- silver aluminum bromide (Ag2AlBr5) in C2/c, #15: r²SCAN+rVV10 energy above hull 59 meV/atom, cohesive energy 2.97 eV/atom, density 4.45 g/cm³
- Tl4PoBr2 in I-42d, #122: r²SCAN+rVV10 energy above hull 26 meV/atom, cohesive energy 2.75 eV/atom, density 8.21 g/cm³, formation energy with spin-orbit coupling -0.548 eV/atom
- Cs5SbS4Br2 in Amm2, #38: r²SCAN+rVV10 energy above hull 74 meV/atom, cohesive energy 3.20 eV/atom, density 3.55 g/cm³, formation energy with spin-orbit coupling -1.367 eV/atom
- cesium uranium fluoride (Cs3UF7) in Cm, #8: r²SCAN+U energy above hull 14 meV/atom, density 4.86 g/cm³
- Ag2ZnP2S6 in C2/c: r²SCAN+rVV10 energy above hull 0.0 meV/atom, cohesive energy 3.44 eV/atom, density 3.97 g/cm³
- lithium calcium neptunium nitride (LiCa2NpN4) in I4/mmm, #139: DFT (r2SCAN) energy above hull 63 meV/atom, cohesive energy 4.86 eV/atom, density 5.84 g/cm³, formation energy with spin-orbit coupling -1.228 eV/atom
- SrCdPF in P4/nmm, #129: DFT (r2SCAN) energy above hull 39 meV/atom, cohesive energy 3.80 eV/atom, density 5.13 g/cm³
- thallium yttrium bismuth telluride (Tl4Y3BiTe8) in R-3m, #166: r²SCAN+rVV10 energy above hull 5 meV/atom, cohesive energy 3.83 eV/atom, density 6.98 g/cm³, formation energy with spin-orbit coupling -0.961 eV/atom, states at Fermi level with spin-orbit coupling 0.02 per eV per atom
- calcium actinium rhodium oxide (CaAc2RhO6) in P2_1/c, #14: DFT (r2SCAN) energy above hull 0.0 meV/atom, cohesive energy 5.97 eV/atom, density 8.08 g/cm³, formation energy with spin-orbit coupling -2.803 eV/atom
- Cu(SCN)2 in P-1, #2: r²SCAN+rVV10 energy above hull 341 meV/atom, cohesive energy 4.81 eV/atom, density 2.55 g/cm³; vs lab value: density = 2.356 g/cm³
- copper vanadium oxide (CuVO3) in Cm, #8: DFT (r2SCAN) energy above hull 49 meV/atom, cohesive energy 5.29 eV/atom, density 3.70 g/cm³
- Ca4PbSn intermetallic in P4/mmm, #123: DFT (r2SCAN) energy above hull 14 meV/atom, cohesive energy 3.13 eV/atom, density 3.73 g/cm³, formation energy with spin-orbit coupling -0.737 eV/atom